Calculated properties

With MACE-MPA-0 (machine-learned potential), we obtain for trigonal AuCuZn (space group P3m1, #156) a cell volume of 44.61 Å³ and a number of formula units Z of 1.